TiSnO4 in Cm by r2SCAN → Ti root mean square displacement (1D RMSD) at 0 K 0.040 angstrom, Sn root mean square displacement (1D RMSD) at 0 K 0.030 angstrom, O root mean square displacement (1D RMSD) at 0 K 0.054 angstrom
LiSiON in Pca21 by r2SCAN → Li root mean square displacement (1D RMSD) at 0 K 0.082 angstrom, Si root mean square displacement (1D RMSD) at 0 K 0.039 angstrom, O root mean square displacement (1D RMSD) at 0 K 0.056 angstrom, N root mean square displacement (1D RMSD) at 0 K 0.048 angstrom